DFT results

| compound | symmetry | system | method | remark | result |
|---|---|---|---|---|---|
| ScIn2 | Pnma, #62 | - | r²SCAN | - | hyperbolic bandwidth 0.00 eV; average interband ε₂ between 800 and 2500 nm 44 |
| TaTi6 | I4/mmm, #139 | - | PBEsol | - | formation enthalpy 0.1 eV/atom |
| Hf2Rh3Pt3 | Pmmm, #47 | - | r²SCAN | - | absorption cross section per unit volume of a small sphere in water from 400 to 700 nm 7.8 μm²/μm³; absorption cross section per unit volume of a small sphere in water from 700 to 1350 nm 5.3 μm²/μm³ |
| Zn2SnTe4 | P-42m, #111 | absolute temperature 600 K | r2SCAN+rVV10 | - | frequency ω at which the normalized cumulative κ_L of 100 nm grains reaches 50% 38 cm-1; frequency ω at which the normalized cumulative κ_L of 100 nm grains reaches 90% 70 cm-1 |
| Ag2HfWO6 | R3 | - | HSE06 | - | calculated direct gap E_g,dir 3.697 eV |
| Na3GaB4O9 | P21/m, #11 | absolute temperature 300 K | r²SCAN | - | lattice thermal conductivity along the a axis 2.3 W/m-K; lattice thermal conductivity along the b axis 3.4 W/m-K; LTC along the c-axis 3.6 W/m-K |
| Cu2HgGeSe2S2 | C2, #5 | absolute temperature 300 K | r²SCAN | - | lattice thermal conductivity along the a axis 1.4 W/m-K; lattice thermal conductivity along the b axis 1.4 W/m-K; LTC along the c-axis 1.6 W/m-K |
| strontium dioxide (SrO2) | Immm, #71 | (100) surface plane, 10.5-Å-thick slab | r²SCAN | - | CBM depth below vacuum 1.2 eV |
| BeSeO3·H2O | P212121 | - | r²SCAN | without LO-TO splitting | top zone-centre optical mode 3374 cm-1 |
| Ga4Sn | C2/m, #12 | - | r²SCAN | - | minimum Ga–Ga interatomic distance 2.54 Å; shortest Ga–Sn bond length 3.10 Å |
| Ca2IrCu2 | C2/c, #15 | - | r²SCAN | - | intensity reflection coefficient at 450 nm 51 %; intensity reflection coefficient at 550 nm 54 %; intensity reflection coefficient at 633 nm 52 %; intensity reflection coefficient at 650 nm 52 % |
| AgCuHgSiS4 | I-4, #82 | - | r²SCAN | - | m_e* (DOS) 0.18 m_0; effective conduction band density of states (300 K) 2e+18 per cm³; energy of the next conduction band above the lowest one 1.95 eV; m_h* 1.2 m_0; hole DOS mass m_dh 2.4 m_0; N_v at 300 K 9.5e+19 per cm³ |
| fcc Cu(111)/rhombohedral NiTiO3(0001) interface | - | - | r2SCAN+rVV10 | - | d_min (film–substrate) 2.25 Å; potential step due to the interface dipole 1.26 eV |
| CdGaSbSe | R3m, #160 | fluorine substitutional on selenium (FSe) | HSE06 | further charges may be stable | E(−1/+1) - E_VBM 0.95 eV; E_CBM - E(−1/+1) 0.02 eV |
| TiPtPdAu | I-4m2, #119 | (100) surface plane, 3.9-Å-thick slab | mBEEF | doubtful: it includes the strain energy of another functional's geometry | E_surf 1.7 J/m2 |
| Ba5Sr4 | I4/mmm, #139 | - | r²SCAN | - | minimum Sr–Sr interatomic distance 4.23 Å; minimum Ba–Ba interatomic distance 4.25 Å |